DFT results

- Hg2AsI2 (P-1): r²SCAN+D3(BJ) first-shell I bond distance (max.) 2.757 angstrom